DFT results

crystal	symmetry	method	unit cell volume [Å³]	number of formula units Z	volume per atom [Å³]
ZrNbH4	P4/mmm	r²SCAN	50.94	1	8.490